Computed values

Within DFT (PBEsol), TaGe2 (space group P6222) is found to have an electronic DOS in a window of about ±0.2 eV centered on the Fermi energy of 0.371 states/eV per atom.